Simulation summary

Crystal; Space group; Case; Functional; Result
L12 VCo3; -; -; r2SCAN meta-GGA; "average atomic basin volume of vanadium from Bader analysis 9.0 Å3; average atomic basin volume of cobalt from Bader analysis 11.4 Å3"
tetragonal TaAgCo2; #123; -; PET-OMat-S (machine-learned potential); bulk elastic modulus 162 GPa
tetragonal BaPtSi3; #107; -; r2SCAN meta-GGA; "⟨q_Bader⟩(Ba) 1.23 e; ⟨q_Bader⟩(Pt) -1.56 e; ⟨q_Bader⟩(Si) 0.11 e"
monoclinic CsLiMgO2; #12; -; r2SCAN meta-GGA; calculated E_g 4.3 eV
HfSnO4; Cmmm; Sn vacancy; r²SCAN with HSE06 band edges; "ZPL of the conduction-band-to-defect transition (initial charge state -3) 2.27 eV; reorganisation energy λ for electron capture by a centre of charge -3 1.47 eV; mean energy of the phonons coupled to electron capture by a center of charge -3 50 meV; lower bound on the Huang–Rhys factor S for electron capture in charge state -3 29.6; classical nonradiative multiphonon (NMP) barrier for electron capture in charge state -3 0.11 eV; peak photon energy emitted if electron capture by the -3 charge state is radiative 0.79 eV"
tetragonal InSn; #123; -; DFT-LDA; V/N 25 Å³/atom
tetragonal Ni6RhPt; #123; -; r2SCAN meta-GGA; "average atomic basin volume of nickel from Bader analysis 10.4 Å3; average atomic basin volume of rhodium from Bader analysis 14.5 Å3; average atomic basin volume of platinum from Bader analysis 16.6 Å3"
monoclinic Ti4Ir2In5; #10; -; r2SCAN meta-GGA; "⟨q_Bader⟩(Ti) 1.31 e; ⟨q_Bader⟩(Ir) -1.68 e; ⟨q_Bader⟩(In) -0.37 e"